DFT results

GaIn$_{2}$P$_{3}$ (P3m1, trigonal) was studied in DFT-r2SCAN, where its cell volume equals 143.8 Å³ and its number of formula units Z equals 1.
PtGaGe (F$\bar{4}$3m, cubic) was studied in DFT-HSE06, where its unit cell volume (12 atoms) equals 212.4 Å³.
Ti$_{2}$AuC (P4/nmm, tetragonal) was studied in DFT-r2SCAN, where its unit-cell volume equals 110.2 Å³, its number of formula units Z equals 2 and its volume per atom equals 13.77 Å³.
Within DFT (LDA), NaGaBr$_{4}$ (Cmcm, orthorhombic) is found to have a unit-cell volume of 741.3 Å³, a number of formula units Z of 4 and a volume per atom of 30.89 Å³.
Within DFT-r2SCAN, PuTl3 (Pm-3m) is found to have a unit cell volume (Z = 1) of 108.1 Å³.
Cr3CAs (Cmcm) was studied in DFT-PBEsol (remark: not the ground state; doubtful: it relaxed to a cell whose proportions differ from the given one's by over 8%), where its volume of the unit cell equals 218.0 Å³ and its number of atoms in the cell equals 20.
Within TM, BaReF6 (R-3m) is found to have a cell volume (hexagonal axes, Z = 3) of 351.5 Å³ and a volume per atom of 14.65 Å³.
Within HSE06+D3, MgAl$_{2}$Se$_{4}$ (R$\bar{3}$m, rhombohedral) is found to have a unit-cell volume (hexagonal axes) of 481.7 Å³ and a number of formula units Z of 3.
Within SevenNet-0 (machine-learned potential), CoNi$_{2}$Cu$_{3}$Zn$_{3}$Al$_{3}$ (Cmm2, orthorhombic) is found to have a volume of the conventional unit cell of 303.8 Å³, a number of formula units Z of 2 and a volume per atom of 12.66 Å³.
Within DFT-PBE, LiMgSn (P$\bar{6}$m2, hexagonal) is found to have a unit-cell volume of 64.41 Å³ and a number of formula units Z of 1.
Within optB86b-vdW, ZnAl$_{2}$B$_{6}$ (P6/mmm, hexagonal) is found to have a volume of the conventional unit cell of 78.58 Å³ and a number of formula units Z of 1.
Pr2Si2O7 (P-1) was studied in DFT-HSE06, where its conventional cell volume (44 atoms) equals 582.1 Å³ and its volume per atom equals 13.23 Å³.
NdBiTeO$_{6}$ (P2$_{1}$2$_{1}$2$_{1}$, orthorhombic) was studied in DFT-r2SCAN, where its unit cell volume (Z = 4) equals 521.3 Å³.
Within r2SCAN+rVV10, Sr$_{2}$AgZn$_{7}$ (Amm2, orthorhombic) is found to have a conventional cell volume (20 atoms) of 402.0 Å³.
Tl$_{2}$PtSe$_{2}$ (Pbam, orthorhombic) was studied in DFT-r2SCAN, where its unit cell volume (Z = 2) equals 265.2 Å³.
Within DFT-r2SCAN, YbPb (P4/mmm, tetragonal) (remark: doubtful) is found to have a unit cell volume (Z = 1) of 56.64 Å³ and a volume per atom of 28.32 Å³.
HgPb$_{4}$S$_{5}$ (R$\bar{3}$m, rhombohedral) was studied in DFT-PBEsol, where its unit cell volume (hexagonal axes) equals 736.3 Å³, its number of atoms in the cell equals 30 and its volume per atom equals 24.54 Å³.
YAsS3 (Cmc21) was studied in rev-vdW-DF2, where its unit cell volume equals 472.2 Å³ and its number of atoms in the cell equals 20.
Within r2SCAN+rVV10, BaCuSn$_{2}$ (Cmcm, orthorhombic) is found to have a volume of the conventional unit cell (Z = 4) of 430.1 Å³.
2H-LiNbS$_{2}$ was studied in r2SCAN+rVV10, where its unit-cell volume equals 125.4 Å³ and its number of formula units Z equals 2.
Within DFT-PBEsol, CaMgCuO$_{3}$ (Imm2, orthorhombic) is found to have a cell volume V of 133.3 Å³ and a number of formula units Z of 2.
FeCo (R-3m) was studied in MACE-MPA-0 (machine-learned potential), where its unit cell volume (hexagonal axes, 6 atoms) equals 69.49 Å³.
Within DFT-r2SCAN, NiCuH (P4/nmm, tetragonal) is found to have a cell volume V of 47.94 Å³ and a number of formula units Z of 2.
wurtzite MgS (P6$_{3}$mc, hexagonal) was studied in DFT-PBEsol, where its cell volume V (Z = 2) equals 90.04 Å³.